Q: What does r2SCAN meta-GGA give for MoCoAs [Pnma]?
A: The total magnetic moment per atom is 0.02 μB/atom.